First-principles data

According to r2SCAN meta-GGA, Ag₂HfB₂O₆ in C2/m, #12 has an Ag-site Vzz of 4.55 ×10²¹ V/m², an EFG asymmetry parameter η at the Ag site of 0.38, a Hf-site Vzz of -7.04 ×10²¹ V/m², an EFG asymmetry parameter η at the Hf site of 0.03, a size of the Hf NMR quadrupolar coupling CQ of 573 MHz and a position of the highest-frequency peak in the hafnium NQR spectrum of 123 MHz.
According to r2SCAN meta-GGA, AlZrSc₄ in Cmmm, #65 has a Zr-site Vzz of 4.20 ×10²¹ V/m², an EFG asymmetry parameter η at the Zr site of 0.40, a size of the Zr NMR quadrupolar coupling CQ of 17.9 MHz, a position of the highest-frequency peak in the zirconium NQR spectrum of 5.20 MHz, an Al-site Vzz of 0.66 ×10²¹ V/m² and an EFG asymmetry parameter η at the Al site of 0.81.
At the r2SCAN meta-GGA level, Ag₄MgLa₅ in P4/mmm, #123 shows a Mg-site Vzz of 0.36 ×10²¹ V/m², an EFG asymmetry parameter η at the Mg site of 0.00, a size of the Mg NMR quadrupolar coupling CQ of 1.75 MHz and a position of the highest-frequency peak in the magnesium NQR spectrum of 0.526 MHz.
At the r2SCAN+U level, Yb2CoOsO6 in P-1 shows a Co-site Vzz of 9.68 ×10²¹ V/m², an EFG asymmetry parameter η at the Co site of 0.37, a size of the Co NMR quadrupolar coupling CQ of 98.3 MHz and a position of the highest-frequency peak in the cobalt NQR spectrum of 20.8 MHz.
At the r2SCAN+U level, TiRbF₄ in Cmcm, #63 shows a Rb-site Vzz of -3.75 ×10²¹ V/m², an EFG asymmetry parameter η at the Rb site of 0.29, a size of the Rb NMR quadrupolar coupling CQ of 12.1 MHz, a position of the highest-frequency peak in the rubidium NQR spectrum of 6.14 MHz, a Ti-site Vzz of 3.10 ×10²¹ V/m² and an EFG asymmetry parameter η at the Ti site of 0.01.
According to r2SCAN meta-GGA, AgKSeF₆ in P312, #149 has a Se-site Vzz of -0.60 ×10²¹ V/m², an EFG asymmetry parameter η at the Se site of 0.00, a F-site Vzz of 12.7 ×10²¹ V/m² and an EFG asymmetry parameter η at the F site of 0.28.
At the r2SCAN+rVV10 level, HgKBrF₂ in P2₁/m, #11 shows a K-site Vzz of 1.97 ×10²¹ V/m², an EFG asymmetry parameter η at the K site of 0.57, a size of the K NMR quadrupolar coupling CQ of 2.87 MHz, a position of the highest-frequency peak in the potassium NQR spectrum of 1.51 MHz, a Br-site Vzz of 38.4 ×10²¹ V/m² and an EFG asymmetry parameter η at the Br site of 0.00.
According to r2SCAN+rVV10, CrCoTe₄ in P2/m, #10 has a Co-site Vzz of 1.33 ×10²¹ V/m², an EFG asymmetry parameter η at the Co site of 0.29, a size of the Co NMR quadrupolar coupling CQ of 13.5 MHz, a position of the highest-frequency peak in the cobalt NQR spectrum of 2.88 MHz, a Cr-site Vzz of -0.36 ×10²¹ V/m² and an EFG asymmetry parameter η at the Cr site of 0.01.
At the r2SCAN meta-GGA level, Zn₄Pt₃RhSr₂ in P4̄m2, #115 shows a Sr-site Vzz of 0.19 ×10²¹ V/m², an EFG asymmetry parameter η at the Sr site of 0.19, a size of the Sr NMR quadrupolar coupling CQ of 1.44 MHz, a position of the highest-frequency peak in the strontium NQR spectrum of 0.239 MHz, a Rh-site Vzz of 6.07 ×10²¹ V/m² and an EFG asymmetry parameter η at the Rh site of 0.00.
At the r2SCAN meta-GGA level, AcLiSiO₄ in Pnma, #62 shows a Si-site Vzz of -1.12 ×10²¹ V/m² and an EFG asymmetry parameter η at the Si site of 0.96.
At the r2SCAN+rVV10 level, HgRbAsCl₆ in P312, #149 shows a Rb-site Vzz of -2.03 ×10²¹ V/m², an EFG asymmetry parameter η at the Rb site of 0.00, a size of the Rb NMR quadrupolar coupling CQ of 6.56 MHz, a position of the highest-frequency peak in the rubidium NQR spectrum of 3.28 MHz, an As-site Vzz of 0.107 ×10²¹ V/m² and an EFG asymmetry parameter η at the As site of 0.00.
According to r2SCAN meta-GGA, Sn₂La₂Sr in P4/mbm, #127 has a Sr-site Vzz of 2.21 ×10²¹ V/m², an EFG asymmetry parameter η at the Sr site of 0.00, a size of the Sr NMR quadrupolar coupling CQ of 16.3 MHz, a position of the highest-frequency peak in the strontium NQR spectrum of 2.72 MHz, a La-site Vzz of 7.55 ×10²¹ V/m² and an EFG asymmetry parameter η at the La site of 0.35.
According to r2SCAN meta-GGA, InAg₃Ca₄ in Pmm2, #25 has an In-site Vzz of 10.9 ×10²¹ V/m², an EFG asymmetry parameter η at the In site of 0.03, a size of the In NMR quadrupolar coupling CQ of 204 MHz and a position of the highest-frequency peak in the indium NQR spectrum of 33.9 MHz.
At the r2SCAN meta-GGA level, HgLi₂GeO₄ in I4̄2m, #121 shows a Li-site Vzz of 0.099 ×10²¹ V/m², an EFG asymmetry parameter η at the Li site of 0.00, a size of the Li NMR quadrupolar coupling CQ of 0.096 MHz, a position of the highest-frequency peak in the lithium NQR spectrum of 0.048 MHz and an EFG asymmetry parameter η at the Ge site of 0.00.
According to r2SCAN meta-GGA, Y2GaSi2 in Immm has an Y-site Vzz of 1.78 ×10²¹ V/m², an EFG asymmetry parameter η at the Y site of 1, a Ga-site Vzz of -6.53 ×10²¹ V/m², an EFG asymmetry parameter η at the Ga site of 0.61, a size of the Ga NMR quadrupolar coupling CQ of 27.0 MHz and a position of the highest-frequency peak in the gallium NQR spectrum of 14.3 MHz.
At the r2SCAN meta-GGA level, Al₁₂Ga₃Ag in P4/mmm, #123 shows an Ag-site Vzz of -1.40 ×10²¹ V/m² and an EFG asymmetry parameter η at the Ag site of 0.00.
At the r2SCAN meta-GGA level, Zr4Fe2In5 in P2/m shows a Fe-site Vzz of -3.53 ×10²¹ V/m² and an EFG asymmetry parameter η at the Fe site of 0.23.
At the r2SCAN meta-GGA level, Sc₂Ca₂Sb₂O in I4/mmm, #139 shows a Ca-site Vzz of 0.46 ×10²¹ V/m², an EFG asymmetry parameter η at the Ca site of 0.02, a size of the Ca NMR quadrupolar coupling CQ of 0.451 MHz, a position of the highest-frequency peak in the calcium NQR spectrum of 0.097 MHz, a Sc-site Vzz of -3.39 ×10²¹ V/m² and an EFG asymmetry parameter η at the Sc site of 0.74.
According to r2SCAN+rVV10, V₂MnSe₄S₂ in R3m, #160 has a Mn-site Vzz of 0.90 ×10²¹ V/m², an EFG asymmetry parameter η at the Mn site of 0.00, a size of the Mn NMR quadrupolar coupling CQ of 7.15 MHz and a position of the highest-frequency peak in the manganese NQR spectrum of 2.14 MHz.
At the r2SCAN meta-GGA level, RuSnCaO₆ in P3̄1c, #163 shows a Ru-site Vzz of 3.73 ×10²¹ V/m², an EFG asymmetry parameter η at the Ru site of 0.00, a size of the Ru NMR quadrupolar coupling CQ of 41.5 MHz, a position of the highest-frequency peak in the ruthenium NQR spectrum of 12.4 MHz, an O-site Vzz of 4.49 ×10²¹ V/m² and an EFG asymmetry parameter η at the O site of 0.56.
At the r2SCAN+rVV10 level, AgCN in R3m, #160 shows an Ag-site Vzz of -28.4 ×10²¹ V/m², an EFG asymmetry parameter η at the Ag site of 0.00, a C-site Vzz of -6.13 ×10²¹ V/m², an EFG asymmetry parameter η at the C site of 0.00, a N-site Vzz of -5.38 ×10²¹ V/m² and an EFG asymmetry parameter η at the N site of 0.00.
At the r2SCAN meta-GGA level, HfPdCuSi2 in I-4m2 shows a Hf-site Vzz of 6.13 ×10²¹ V/m², an EFG asymmetry parameter η at the Hf site of 0.00, a size of the Hf NMR quadrupolar coupling CQ of 499 MHz, a position of the highest-frequency peak in the hafnium NQR spectrum of 107 MHz, a Cu-site Vzz of 1.64 ×10²¹ V/m² and an EFG asymmetry parameter η at the Cu site of 0.00.
According to r2SCAN+rVV10, AlTlLi₂Te₄ in I4̄, #82 has a Te-site Vzz of -35.6 ×10²¹ V/m² and an EFG asymmetry parameter η at the Te site of 0.89.
At the r2SCAN meta-GGA level, PdAu6Zn2 in C2/m shows a Pd-site Vzz of -0.33 ×10²¹ V/m², a size of the Pd NMR quadrupolar coupling CQ of 5.20 MHz, a position of the highest-frequency peak in the palladium NQR spectrum of 1.54 MHz, a Zn-site Vzz of -5.02 ×10²¹ V/m² and an EFG asymmetry parameter η at the Zn site of 0.42.
According to r2SCAN meta-GGA, Ga₄Rh₃NiLa₂ in P4̄m2, #115 has a La-site Vzz of 2.25 ×10²¹ V/m², an EFG asymmetry parameter η at the La site of 0.02, a size of the La NMR quadrupolar coupling CQ of 11.2 MHz, a position of the highest-frequency peak in the lanthanum NQR spectrum of 2.40 MHz, a Ni-site Vzz of 0.39 ×10²¹ V/m² and an EFG asymmetry parameter η at the Ni site of 0.00.
At the r2SCAN meta-GGA level, SnAuBa₂ in P2₁/m, #11 shows a Sn-site Vzz of -13.2 ×10²¹ V/m² and an EFG asymmetry parameter η at the Sn site of 0.13.
According to r2SCAN meta-GGA, Ru₆Ag₄O₁₉ in I23, #197 has an Ag-site Vzz of 5.65 ×10²¹ V/m², an EFG asymmetry parameter η at the Ag site of 0.00, a Ru-site Vzz of 6.16 ×10²¹ V/m², an EFG asymmetry parameter η at the Ru site of 0.41, a size of the Ru NMR quadrupolar coupling CQ of 68.6 MHz and a position of the highest-frequency peak in the ruthenium NQR spectrum of 20.0 MHz.
At the r2SCAN meta-GGA level, Ni₂Co₃Ta₂ in C2/m, #12 shows a Ta-site Vzz of 6.24 ×10²¹ V/m², an EFG asymmetry parameter η at the Ta site of 0.42, a size of the Ta NMR quadrupolar coupling CQ of 478 MHz, a position of the highest-frequency peak in the tantalum NQR spectrum of 101 MHz, a Ni-site Vzz of -2.41 ×10²¹ V/m² and an EFG asymmetry parameter η at the Ni site of 0.26.
At the r2SCAN+U level, Mn₂O₅P in Pnma, #62 shows a P-site Vzz of -2.51 ×10²¹ V/m² and an EFG asymmetry parameter η at the P site of 0.79.
At the r2SCAN meta-GGA level, Sr₄Ge₅Si₂ in P2/m, #10 shows a Si-site Vzz of 1.07 ×10²¹ V/m² and an EFG asymmetry parameter η at the Si site of 0.93.
According to r2SCAN meta-GGA, Pd₂Mg₉Sr in I4₁/amd, #141 has a Sr-site Vzz of -1.22 ×10²¹ V/m², an EFG asymmetry parameter η at the Sr site of 0.00, a size of the Sr NMR quadrupolar coupling CQ of 9.00 MHz, a position of the highest-frequency peak in the strontium NQR spectrum of 1.50 MHz, a Pd-site Vzz of -2.07 ×10²¹ V/m² and an EFG asymmetry parameter η at the Pd site of 0.10.
According to r2SCAN meta-GGA, ScY₃S₆ in P2₁/m, #11 has a Sc-site Vzz of 1.33 ×10²¹ V/m², an EFG asymmetry parameter η at the Sc site of 0.73, a size of the Sc NMR quadrupolar coupling CQ of 7.10 MHz and a position of the highest-frequency peak in the scandium NQR spectrum of 1.44 MHz.